Computed values

ordered CdSe0.25Te0.75 (R3m, No. 160) | TPSS (remark: doubtful: it includes the strain energy of another functional's geometry) | ΔE (vs. Cm phase) 0.08 meV/atom